DFT results

| formula | space group | theory | cohesive energy E_coh [eV per atom] |
|---|---|---|---|
| K2Si2O5 | Cc | r2SCAN+rVV10 | 5.63 |
| half-Heusler NbFeSb | - | r2SCAN+rVV10 | 5.10 |
| Bi₂Mo₃O₁₂ | #14 | r2SCAN meta-GGA | 5.18 |
| Na₂Ti₆O₁₃ | #12 | r2SCAN meta-GGA | 6.35 |